First-principles data

Crystal & Space group & Theory & Result \\
\hline
Cs2InBr5 & P4/mmm & PBEsol+D3 & volume of the conventional unit cell (8 atoms) 310.1 Å³ \\
rhombohedral radium strontium oxide RaSrO2 & #166 & r²SCAN & volume of the conventional unit cell (hexagonal axes) 242.2 Å³; number of formula units Z 3 \\
trigonal cesium potassium zirconium fluoride CsKZrF6 & #149 & PET-MAD-S 1.6 (machine-learned potential) & volume of the conventional unit cell (9 atoms) 207.8 Å³ \\
hexagonal intermetallic YPt2Pb & #194 & r²SCAN & volume of the conventional unit cell (Z = 2) 168.6 Å³ \\